Calculated properties

ScIn2AlN4 [Amm2], external pressure of 5 GPa by PET-OMat-S (machine-learned potential) → volume 13.8 Å³/atom